Calculated properties

| Formula | Space group | Case | Theory | Remark | Result |
|---|---|---|---|---|---|
| bixbyite In2O3 | Ia-3 | Mo on In's site next to interstitial H | r2SCAN meta-GGA | - | binding energy of the complex for Mo<sub>In</sub>[3+] + H<sub>i</sub>[+] ⇌ (Mo<sub>In</sub>-H<sub>i</sub>)[4+] (positive means attraction) -0.87 eV; binding energy of the complex for Mo<sub>In</sub>[2+] + H<sub>i</sub>[+] ⇌ (Mo<sub>In</sub>-H<sub>i</sub>)[3+] (positive means attraction) -0.59 eV; binding energy of the complex for Mo<sub>In</sub>[+] + H<sub>i</sub>[+] ⇌ (Mo<sub>In</sub>-H<sub>i</sub>)[2+] (positive means attraction) -0.27 eV |
| zinc-blende SiGe | - | F-O pair (F<sub>i</sub>–O<sub>i</sub>), compositionally ordered alloy | HSE06 hybrid DFT | F_i(+1) can rearrange into a lower defect; F_i can rearrange into a lower defect | binding energy of the complex for F<sub>i</sub>[+] + O<sub>i</sub>[0] ⇌ (F<sub>i</sub>-O<sub>i</sub>)[+] (positive means attraction) 0.71 eV |